First-principles data

Formula & Symmetry & Method & Result \\
\hline
Zr3Cu5 & #123 & r2SCAN meta-GGA & modulus of elasticity in shear 42.9 GPa; elastic modulus (E) 116 GPa; negative ratio of transverse to axial strain 0.35; density ρ 7.78 g/cm3; bulk modulus under hydrostatic loading 133 GPa; universal anisotropy 1.4 \\
Sr2Ti2As2OF2 & #139 & r2SCAN meta-GGA & modulus of elasticity in shear 48.7 GPa; elastic modulus (E) 122 GPa; negative ratio of transverse to axial strain 0.25; density ρ 4.93 g/cm3; bulk modulus under hydrostatic loading 75.9 GPa; universal anisotropy 0.40 \\
Zn2PBr & I-42d & r2SCAN meta-GGA & modulus of elasticity in shear 19 GPa; elastic modulus (E) 50 GPa \\
PrBi & #225 & r²SCAN+rVV10 & modulus of elasticity in shear 33 GPa; elastic modulus (E) 83 GPa \\
In2Ga7 & #162 & r2SCAN meta-GGA & modulus of elasticity in shear 13.4 GPa; elastic modulus (E) 37.0 GPa; negative ratio of transverse to axial strain 0.38; density ρ 6.46 g/cm3; bulk modulus under hydrostatic loading 50.4 GPa; universal anisotropy 11 \\
Ti8Si & #139 & r2SCAN meta-GGA & modulus of elasticity in shear 50.2 GPa; elastic modulus (E) 132 GPa; negative ratio of transverse to axial strain 0.32; density ρ 4.61 g/cm3; bulk modulus under hydrostatic loading 121 GPa; universal anisotropy 0.69 \\
ZnVO3 & #62 & r²SCAN+U & modulus of elasticity in shear 106 GPa; elastic modulus (E) 272 GPa; negative ratio of transverse to axial strain 0.29; density ρ 5.66 g/cm3; bulk modulus under hydrostatic loading 209 GPa; universal anisotropy 0.22 \\
Ti4CN3 & R-3m & r2SCAN meta-GGA & modulus of elasticity in shear 205 GPa; elastic modulus (E) 498 GPa; negative ratio of transverse to axial strain 0.21; density ρ 5.29 g/cm3; bulk modulus under hydrostatic loading 288 GPa; universal anisotropy 0.03 \\
Nb2Mn3Ni & P63/mmc & r2SCAN meta-GGA & modulus of elasticity in shear 93.6 GPa; elastic modulus (E) 228 GPa; negative ratio of transverse to axial strain 0.22; density ρ 7.96 g/cm3; bulk modulus under hydrostatic loading 131 GPa; universal anisotropy 0.11 \\
CuHgCdAlTe4 & I-4 & r²SCAN+rVV10 & modulus of elasticity in shear 18 GPa; elastic modulus (E) 49 GPa \\
MgNi7B3 & I41/amd & r2SCAN meta-GGA & modulus of elasticity in shear 86.5 GPa; elastic modulus (E) 230 GPa; negative ratio of transverse to axial strain 0.33; density ρ 7.38 g/cm3; bulk modulus under hydrostatic loading 220 GPa; universal anisotropy 0.02 \\
BaY2Ni4Ga2 & #12 & r2SCAN meta-GGA & modulus of elasticity in shear 31.4 GPa; elastic modulus (E) 83.6 GPa; negative ratio of transverse to axial strain 0.33; density ρ 6.65 g/cm3; bulk modulus under hydrostatic loading 81.8 GPa; universal anisotropy 0.87 \\
SmCuTeS & #61 & r2SCAN meta-GGA & modulus of elasticity in shear 33.7 GPa; elastic modulus (E) 87.3 GPa; negative ratio of transverse to axial strain 0.30; density ρ 6.82 g/cm3; bulk modulus under hydrostatic loading 70.5 GPa; universal anisotropy 0.32 \\
Mg14ZnFeO16 & #47 & r²SCAN+U & modulus of elasticity in shear 122 GPa; elastic modulus (E) 296 GPa; negative ratio of transverse to axial strain 0.21; density ρ 3.96 g/cm3; bulk modulus under hydrostatic loading 169 GPa; universal anisotropy 0.12 \\
Ru4IrGa5 & #123 & r2SCAN meta-GGA & modulus of elasticity in shear 104 GPa; elastic modulus (E) 272 GPa; negative ratio of transverse to axial strain 0.30; density ρ 11.6 g/cm3; bulk modulus under hydrostatic loading 230 GPa; universal anisotropy 0.08 \\
Hf4RhZn & P4/mmm & r2SCAN meta-GGA & modulus of elasticity in shear 62.6 GPa; elastic modulus (E) 163 GPa; negative ratio of transverse to axial strain 0.30; density ρ 12.8 g/cm3; bulk modulus under hydrostatic loading 134 GPa; universal anisotropy 0.49 \\
Sc3Co2Ga9 & #71 & r2SCAN meta-GGA & modulus of elasticity in shear 70.1 GPa; elastic modulus (E) 172 GPa; negative ratio of transverse to axial strain 0.23; density ρ 6.63 g/cm3; bulk modulus under hydrostatic loading 105 GPa; universal anisotropy 0.17 \\
Bi2Ga2Al2O9 & #55 & r2SCAN meta-GGA & modulus of elasticity in shear 66.3 GPa; elastic modulus (E) 166 GPa; negative ratio of transverse to axial strain 0.25; density ρ 6.64 g/cm3; bulk modulus under hydrostatic loading 109 GPa; universal anisotropy 0.31 \\
ZrAs2 & #62 & r2SCAN meta-GGA & modulus of elasticity in shear 76 GPa; elastic modulus (E) 188 GPa \\
SrSn4 & #63 & r2SCAN meta-GGA & modulus of elasticity in shear 16.8 GPa; elastic modulus (E) 44.7 GPa; negative ratio of transverse to axial strain 0.33; density ρ 6.44 g/cm3; bulk modulus under hydrostatic loading 44.1 GPa; universal anisotropy 0.44 \\
AgMnAs2O7 & #5 & r²SCAN+U & modulus of elasticity in shear 20.9 GPa; elastic modulus (E) 58.5 GPa; negative ratio of transverse to axial strain 0.40; density ρ 5.09 g/cm3; bulk modulus under hydrostatic loading 95.2 GPa; universal anisotropy 38 \\
LaMgNi2 & Pmma & r2SCAN meta-GGA & modulus of elasticity in shear 23 GPa; elastic modulus (E) 61 GPa \\
Sr2Ni4InAs3 & #115 & r2SCAN meta-GGA & modulus of elasticity in shear 42.7 GPa; elastic modulus (E) 112 GPa; negative ratio of transverse to axial strain 0.31; density ρ 6.97 g/cm3; bulk modulus under hydrostatic loading 96.4 GPa \\
Ti6CoRh & I4/mmm & r2SCAN meta-GGA & modulus of elasticity in shear 68.7 GPa; elastic modulus (E) 177 GPa; negative ratio of transverse to axial strain 0.29; density ρ 6.00 g/cm3; bulk modulus under hydrostatic loading 138 GPa; universal anisotropy 0.40 \\
SnAs2O7 & P21/c & r2SCAN meta-GGA & modulus of elasticity in shear 35.4 GPa; elastic modulus (E) 80.6 GPa; negative ratio of transverse to axial strain 0.14; density ρ 4.51 g/cm3; bulk modulus under hydrostatic loading 36.9 GPa; universal anisotropy 0.51 \\
Ba5Ga2Bi & #140 & r2SCAN meta-GGA & modulus of elasticity in shear 13 GPa; elastic modulus (E) 33 GPa \\
NiCu12Zn3 & #123 & r2SCAN meta-GGA & modulus of elasticity in shear 54.1 GPa; elastic modulus (E) 145 GPa; negative ratio of transverse to axial strain 0.34; density ρ 9.02 g/cm3; bulk modulus under hydrostatic loading 156 GPa; universal anisotropy 2.0 \\
TaW4Mo & P21/m & r2SCAN meta-GGA & modulus of elasticity in shear 140 GPa; elastic modulus (E) 362 GPa; negative ratio of transverse to axial strain 0.29; density ρ 17.4 g/cm3; bulk modulus under hydrostatic loading 292 GPa; universal anisotropy 0.08 \\
Ba2CoMnAl2F14 & #15 & r²SCAN+U & modulus of elasticity in shear 32.3 GPa; elastic modulus (E) 85.0 GPa; negative ratio of transverse to axial strain 0.32; density ρ 4.64 g/cm3; bulk modulus under hydrostatic loading 76.2 GPa; universal anisotropy 0.33 \\
AcCoC2 & P41 & r2SCAN meta-GGA & modulus of elasticity in shear 70 GPa; elastic modulus (E) 179 GPa \\
V2SiO4 & Fd-3m & r²SCAN+U & modulus of elasticity in shear 109 GPa; elastic modulus (E) 278 GPa \\
LiMnPt & P4/mmm & r2SCAN meta-GGA & modulus of elasticity in shear 41 GPa; elastic modulus (E) 106 GPa \\